DFT-HSE06 gives Al3 Pt1 Ti2 in #65 a unit cell volume (Z = 2) of 183.6 Å³.